DFT results

Pb2CdBeTe4 (space group P3m1) was studied in DFT (r2SCAN), where its volume of the conventional unit cell (8 atoms) equals 292.4 Å³.
Ag3 Al1 Ba2 Ge4 (space group P-4m2) was studied in DFT (r2SCAN), where its unit-cell volume equals 228.9 Å³ and its number of formula units Z equals 1.
Within DFT (r2SCAN), Co2 Mn1 Ni1 (space group Fm-3m) is found to have a cell volume V of 183.2 Å³, a number of formula units Z of 4 and a volume per atom of 11.45 Å³.
Within r2SCAN+rVV10, trigonal Se (space group P3121) is found to have a unit cell volume (3 atoms) of 80.63 Å³ and a volume per atom of 26.88 Å³.
O6 Ti2 Zr1 (space group Cm) was studied in DFT (r2SCAN), where its cell volume equals 208.1 Å³ and its number of atoms in the cell equals 18.
Within r2SCAN+SOC, F5 K1 Na4 (space group R-3m) is found to have a cell volume V (hexagonal axes) of 398.9 Å³ and a number of formula units Z of 3.
Within DFT-PBEsol, Al5 Co2 Ir1 Ni2 (space group P2/m) is found to have a unit cell volume of 119.4 Å³ and a number of atoms in the cell of 10.
Ag1 Ca2 Cu1 P2 (space group P-6m2) was studied in DFT (LDA), where its unit cell volume equals 111.3 Å³, its number of formula units Z equals 1 and its volume per atom equals 18.55 Å³.
Al4 B14 Ni3 Tc7 V7 (space group Amm2) was studied in DFT (r2SCAN), where its unit-cell volume equals 693.7 Å³ and its number of atoms in the cell equals 70.
V2PdAu (space group P4/mmm) was studied in r2SCAN+SOC, where its volume of the unit cell equals 57.71 Å³ and its number of formula units Z equals 1.
Ba1 Ge1 Pt1 (space group P213) was studied in PET-OMAD-S (machine-learned potential), where its volume of the conventional unit cell equals 305.9 Å³, its number of formula units Z equals 4 and its volume per atom equals 25.49 Å³.
Within r2SCAN+rVV10, FeTe2 (space group Pa-3) is found to have a unit cell volume of 283.7 Å³ and a number of atoms in the cell of 12.
Within HSEsol, Nb1 S4 (space group P-1) is found to have a volume of the unit cell of 224.1 Å³ and a number of atoms in the cell of 10.
Y2SiCrO8 (space group I-4) was studied in DFT-PBEsol, where its volume of the conventional unit cell (24 atoms) equals 268.2 Å³.
L12 TiPd3 was studied in DFT-PBEsol, where its conventional cell volume equals 57.78 Å³ and its number of formula units Z equals 1.
Ag1 Al7 Y2 (space group P-4m2) was studied in rev-vdW-DF2, where its volume of the conventional unit cell equals 196.3 Å³ and its number of formula units Z equals 1.
C12H14CuF3O2 (space group P-1) was studied in r2SCAN+rVV10, where its unit-cell volume (Z = 2) equals 602.2 Å³ and its volume per atom equals 9.410 Å³.
Ag1 Cu1 In1 Y1 (space group F-43m) was studied in OFR2, where its conventional cell volume (16 atoms) equals 305.0 Å³.
Al1 F7 K1 La1 (space group P21) was studied in r2SCANh, where its volume of the unit cell (20 atoms) equals 274.4 Å³.
Cs2 I6 Na1 Yb1 (space group Fm-3m) was studied in hybrid DFT (HSE06), where its volume of the unit cell equals 1835 Å³, its number of formula units Z equals 4 and its volume per atom equals 45.88 Å³.
Within DFT-PBE, ordered Ta0.25Nb0.75C (space group C2/m) is found to have a volume of the conventional unit cell of 179.1 Å³, a number of atoms in the cell of 16 and a volume per atom of 11.19 Å³.
Within PBE+D3(BJ), Ge1 S8 Sn3 (space group P2/m) is found to have a unit cell volume of 260.8 Å³ and a number of formula units Z of 1.
Within DFT (r2SCAN), Fe3 Hf2 Ru3 Si3 Zr1 (space group Imm2) is found to have a unit-cell volume (Z = 2) of 329.0 Å³.
Bi1 K2 Nb1 O6 (space group Pmm2) was studied in MACE-MPA-0 (machine-learned potential), where its cell volume V (Z = 1) equals 147.2 Å³ and its volume per atom equals 14.72 Å³.